{"formula": "CrMnFe", "sg": "P3m1", "xc": "r²SCAN", "mean net atomic charge of Cr from Bader analysis [e]": 0.24, "mean net atomic charge of Mn from Bader analysis [e]": 0.02, "mean net atomic charge of Fe from Bader analysis [e]": -0.26}
{"formula": "FeK2O3", "sg": "C2/c, monoclinic", "xc": "r²SCAN+U", "mean net atomic charge of K from Bader analysis [e]": 0.84, "mean net atomic charge of Fe from Bader analysis [e]": 1.83, "mean net atomic charge of O from Bader analysis [e]": -1.17}
{"formula": "Ga8PdZr2", "sg": "P4/mmm, tetragonal", "xc": "r²SCAN", "mean net atomic charge of Zr from Bader analysis [e]": 1.32, "mean net atomic charge of Pd from Bader analysis [e]": -0.92, "mean net atomic charge of Ga from Bader analysis [e]": -0.22}
{"formula": "Bi4Po3Se3", "sg": "Cm, monoclinic", "xc": "r²SCAN+rVV10", "mean net atomic charge of Bi from Bader analysis [e]": 0.83, "mean net atomic charge of Po from Bader analysis [e]": -0.29, "mean net atomic charge of Se from Bader analysis [e]": -0.82}
{"formula": "LaZn", "sg": "Pnma", "xc": "r²SCAN", "mean net atomic charge of La from Bader analysis [e]": 0.98, "mean net atomic charge of Zn from Bader analysis [e]": -0.98}
{"formula": "C5H9GdN2O8", "sg": "C2221, orthorhombic", "xc": "r²SCAN+rVV10", "mean net atomic charge of N from Bader analysis [e]": -1.34, "mean net atomic charge of H from Bader analysis [e]": 0.28, "mean net atomic charge of Gd from Bader analysis [e]": 2.31, "mean net atomic charge of C from Bader analysis [e]": 1.64, "mean net atomic charge of O from Bader analysis [e]": -1.29}
{"formula": "CuSr2TeS5", "sg": "Cmc21, orthorhombic", "xc": "r²SCAN", "mean net atomic charge of Sr from Bader analysis [e]": 1.55, "mean net atomic charge of Cu from Bader analysis [e]": 0.61, "mean net atomic charge of Te from Bader analysis [e]": 1.23, "mean net atomic charge of S from Bader analysis [e]": -0.99}
{"formula": "BiSnSr2P", "sg": "P21/m, monoclinic", "xc": "r²SCAN+rVV10", "mean net atomic charge of Sr from Bader analysis [e]": 1.41, "mean net atomic charge of Sn from Bader analysis [e]": -0.18, "mean net atomic charge of Bi from Bader analysis [e]": -0.92, "mean net atomic charge of P from Bader analysis [e]": -1.72}